Calculated properties

Cu2CdSiTe3S in Cm, (010) surface / r2SCAN (remark: on (010), next to Cd, Cu and Te) / r2SCAN dissociative adsorption energy of H$_2$ (adjacent fragments) 0.41 eV